First-principles data

In₂Sr₅Se₆ (#166) by DFT (r2SCAN) => cell volume (hexagonal axes) 1184 Å³, number of atoms in the cell 39, volume per atom 30.36 Å³
ZnFeZr₂ (#65) by DFT (PBEsol) => cell volume (Z = 2) 133.3 Å³, volume per atom 16.66 Å³
Ga₂ZnLi (#123) by DFT (LDA) => cell volume (Z = 1) 57.48 Å³
VSnTe4 (P2/m) by PBE+D3(BJ) => cell volume 165.0 Å³, number of atoms in the cell 6, volume per atom 27.50 Å³
USi₃ (#221) by r²SCAN+rVV10 => cell volume (Z = 1) 63.88 Å³
MoSnS₂Te₂ (#187) by r²SCAN+rVV10 => cell volume (Z = 1) 143.8 Å³
PtAgCu4 (Cm) by DFT (PBEsol) => cell volume (12 atoms) 155.1 Å³
W2V3 (Fmmm) by MACE-MPA-0 (machine-learned potential) => cell volume (Z = 4) 294.3 Å³
Cu₂Rh (#164) by DFT (r2SCAN) => cell volume (Z = 1) 37.26 Å³
α-CaF₂ by AM05 => cell volume 162.4 Å³, number of atoms in the cell 12
C₆H₁₀N₈O₈Zn₃ (#14) by r²SCAN+rVV10 => cell volume (Z = 2) 702.1 Å³
tetragonal perovskite TiSnO₃ by hybrid DFT (HSE06) => cell volume (Z = 1) 66.96 Å³
Al₄Co₂RhRu (#139) by DFT (r2SCAN) => cell volume (16 atoms) 196.6 Å³
FeTaO4 (P-421m) by r²SCAN+rVV10 => cell volume 131.8 Å³, number of formula units Z 2, volume per atom 10.98 Å³
GaAlPAs (#8) by DFT (PBEsol) => cell volume 344.4 Å³, number of formula units Z 4
tetragonal AuCsCl₃ perovskite (#139) by DFT (PBE) => cell volume (20 atoms) 657.8 Å³
YbTiWO6 (P4mm) by PET-OMat-S (machine-learned potential) => cell volume 117.9 Å³, number of atoms in the cell 9
SnMg₂₂Te₂₄ (#111) by r²SCAN+rVV10 => cell volume (47 atoms) 1583 Å³
PbSrNa₂Cl₆ (#146) by DFT (PBEsol) => cell volume (hexagonal axes, 30 atoms) 844.6 Å³, volume per atom 28.15 Å³
Sn₃Mg₂Li₃ (#12) by r²SCAN+rVV10 => cell volume (16 atoms) 345.3 Å³
AlMoV₂ (#131) by HSEsol => cell volume 109.9 Å³, number of atoms in the cell 8
Ni₂CaSrO₄ (#47) by PBE+U => cell volume 104.8 Å³, number of formula units Z 1
SrRuNi (Imma) by vdW-DF3-opt1 => cell volume (12 atoms) 210.3 Å³, volume per atom 17.53 Å³
V2HfWS8 (Pmm2) by HSE06+D3(BJ) => cell volume 210.7 Å³, number of formula units Z 1
CaMgF2I2 (R-3m) by PET-MAD-S 1.6+D3(BJ) (machine-learned potential) => cell volume (hexagonal axes, 18 atoms) 573.3 Å³
ordered Mg₀.₇₅Hg₀.₂₅S₀.₅Se₀.₅ (#8) by DFT (PBE) => cell volume 412.6 Å³, number of atoms in the cell 16, volume per atom 25.79 Å³
CdCu₂SiSe₃S (#31) by r²SCAN+rVV10 => cell volume 340.2 Å³, number of formula units Z 2
AuBi (Cmcm) by DFT (r2SCAN) => cell volume 211.4 Å³, number of atoms in the cell 8
Cd₂MnLa₂P₄ (#194) by DFT (r2SCAN) => cell volume 440.6 Å³, number of formula units Z 2
Hg₄PbS₃Se₂ (#12) by PET-OMAD-S (machine-learned potential) => cell volume (20 atoms) 443.9 Å³
Ba6Pt3Au (P21/m) by DFT (r2SCAN) => cell volume 752.4 Å³, number of atoms in the cell 20
MoTiN₂ (#187) by DFT (r2SCAN) => cell volume 79.04 Å³, number of atoms in the cell 8